Computed values

According to HSE06, Pd7NiB4 (Cm, #8) (remark: doubtful: it includes the strain energy of another functional's geometry) has an alloy formation enthalpy from the Pnnm parent compounds Pd2B and Ni2B of 27.68 meV per atom.